DFT results

* ZnSO4 [F-43m]: PBEsol+U unit-cell volume 442.3 Å³, number of formula units Z 4
* GeSi3 [Pmma]: DFT-r2SCAN unit-cell volume (8 atoms) 165.7 Å³
* TiSnO4 [P-421m]: DFT-HSE06 unit-cell volume 133.9 Å³, number of formula units Z 2
* Rh(HF2)F2 [P21/c]: DFT-r2SCAN unit-cell volume 131.9 Å³, number of atoms in the cell 12
* SrCu2Si2 [Fmmm]: DFT (LDA) unit-cell volume (Z = 4) 325.4 Å³
* CaLa3C [P21/c]: DFT-r2SCAN unit-cell volume 669.6 Å³, number of atoms in the cell 20
* Ga2SbBi [I-42d]: DFT (LDA) unit-cell volume (16 atoms) 464.9 Å³, volume per atom 29.05 Å³
* Sn3GeO8 [Immm]: PET-OMat-S (machine-learned potential) unit-cell volume 285.9 Å³, number of atoms in the cell 24
* CdAu2Al [P4/mmm]: MACE-MPA-0 (machine-learned potential) (remark: doubtful: it relaxed to a cell whose proportions differ from the given one's by over 8%) unit-cell volume 72.26 Å³, number of formula units Z 1
* In4S4TeSe [C2/m]: DFT-HSE06 unit-cell volume 520.0 Å³, number of formula units Z 2, volume per atom 26.00 Å³
* PbO (lead monoxide) [P212121]: r2SCAN+rVV10 unit-cell volume (16 atoms) 301.6 Å³
* La6Ir3Pd [P21/m]: DFT-r2SCAN unit-cell volume (Z = 2) 588.8 Å³
* Ti4WC4 [I4/m]: DFT-r2SCAN unit-cell volume 200.7 Å³, number of formula units Z 2
* pyrite-type ruthenium diselenide: DFT-PBE unit-cell volume 223.9 Å³, number of atoms in the cell 12
* Mn4Co3Ni [P4/mmm]: MACE-MPA-0 (machine-learned potential) unit-cell volume (8 atoms) 96.68 Å³, volume per atom 12.09 Å³
* VReB2 [I41md]: DFT-r2SCAN unit-cell volume (Z = 4) 150.2 Å³, volume per atom 9.390 Å³
* NiAl9 [P-6m2]: DFT-PBEsol unit-cell volume 154.7 Å³, number of atoms in the cell 10
* ZnNiSe2 [Pmm2]: DFT-r2SCAN unit-cell volume 86.32 Å³, number of atoms in the cell 4
* Hf4Zr [I4/m]: DFT-HSE06 unit-cell volume (10 atoms) 230.5 Å³, volume per atom 23.05 Å³
* HfSi (hafnium monosilicide) [P63/mmc]: DFT-PBEsol unit-cell volume 77.97 Å³, number of atoms in the cell 4, volume per atom 19.49 Å³
* LiAc4HgGe2 [R-3m]: PET-OMat-S (machine-learned potential) unit-cell volume (hexagonal axes, Z = 3) 746.1 Å³, volume per atom 31.09 Å³
* Ge2ON2 [Cmc21]: DFT-r2SCAN unit-cell volume 276.0 Å³, number of atoms in the cell 20
* Cs3MnH6 [Fm-3m]: DFT-r2SCAN unit-cell volume 801.6 Å³, number of formula units Z 4
* SrMnCoAs2 [I-4m2]: MACE-MPA-0 (machine-learned potential) unit-cell volume (10 atoms) 189.1 Å³, volume per atom 18.91 Å³